Calculations on CaCu$_9$In$_2$ (R$\bar{3}$m) with r²SCAN yield a unit cell volume (hexagonal axes, 36 atoms) of 524.9 Å³.
Calculations on Ca$_2$GaSnN$_3$ (P$\bar{1}$) with r²SCAN yield a volume of the conventional unit cell (14 atoms) of 207.3 Å³.